ordered Sr0.5Ca0.5S in R-3m, rhombohedral / r²SCAN / min. optical phonon freq. at Γ (imag. as negative) 130.9 1/cm / mean coefficient of linear thermal expansion at room temperature 12.84 ×10⁻⁶ K⁻¹ / CTE perpendicular to c at room temperature 13.06 ×10⁻⁶ K⁻¹ / αc at room temperature 12.40 ×10⁻⁶ K⁻¹ / Gruneisen gamma at room temperature 1.426 / Cp at room temperature 47.40 J/(mol K)
InAgMg in F-43m, cubic / GGA-PBEsol / min. optical phonon freq. at Γ (imag. as negative) 134.1 1/cm / mean coefficient of linear thermal expansion at room temperature 17.09 ×10⁻⁶ K⁻¹ / Gruneisen gamma at room temperature 1.686 / Cp at room temperature 74.82 J/(mol K) / S_298.15 121.11 J/(mol K)
SnCSi6 in P-42m, tetragonal / r²SCAN / min. optical phonon freq. at Γ (imag. as negative) 95.14 1/cm / mean coefficient of linear thermal expansion at room temperature 3.370 ×10⁻⁶ K⁻¹ / Gruneisen gamma at room temperature 0.566 / Cp at room temperature 158.40 J/(mol K) / S_298.15 159.68 J/(mol K)
CsBr in P6_3/mmc, hexagonal, starting from the P63/mmc structure / PET-OMAD-S (machine-learned potential) / min. optical phonon freq. at Γ (imag. as negative) 44.12 1/cm / mean coefficient of linear thermal expansion at room temperature 46.18 ×10⁻⁶ K⁻¹ / CTE perpendicular to c at room temperature 58.78 ×10⁻⁶ K⁻¹ / αc at room temperature 20.99 ×10⁻⁶ K⁻¹ / Gruneisen gamma at room temperature 1.851 / Cp at room temperature 53.34 J/(mol K) [measured: CsBr (CsCl structure, Pm-3m): Grüneisen parameter 2 (high-temperature limit); CsBr (Pm-3m): linear thermal expansion coefficient 47.9 10⁻⁶/K (293 to 323 K), heat capacity 52.93 J/(mol K) (298 K); CsBr (cubic, Pm-3m): linear thermal expansion coefficient 48 10⁻⁶/K (single crystal)]
SnAs in P63/mmc / GGA-PBEsol / min. optical phonon freq. at Γ (imag. as negative) 65.23 1/cm / mean coefficient of linear thermal expansion at room temperature 15.55 ×10⁻⁶ K⁻¹ / CTE perpendicular to c at room temperature 14.54 ×10⁻⁶ K⁻¹ / αc at room temperature 17.57 ×10⁻⁶ K⁻¹ / Gruneisen gamma at room temperature 1.871 / Cp at room temperature 50.30 J/(mol K)
half-Heusler HfIrBi in F-43m / r²SCAN / min. optical phonon freq. at Γ (imag. as negative) 138.4 1/cm / mean coefficient of linear thermal expansion at room temperature 7.018 ×10⁻⁶ K⁻¹ / Gruneisen gamma at room temperature 1.758 / Cp at room temperature 73.23 J/(mol K) / S_298.15 117.90 J/(mol K)
GaBaAs in P3m1, trigonal / PET-OMAD-S (machine-learned potential) / min. optical phonon freq. at Γ (imag. as negative) 103.4 1/cm / mean coefficient of linear thermal expansion at room temperature 15.71 ×10⁻⁶ K⁻¹ / Gruneisen gamma at room temperature 1.357 / Cp at room temperature 74.25 J/(mol K) / S_298.15 130.95 J/(mol K)
InGa2AlP4 in I-4 / r²SCAN / min. optical phonon freq. at Γ (imag. as negative) 101.5 1/cm / mean coefficient of linear thermal expansion at room temperature 4.413 ×10⁻⁶ K⁻¹ / Gruneisen gamma at room temperature 0.662 / Cp at room temperature 173.52 J/(mol K) / S_298.15 204.24 J/(mol K)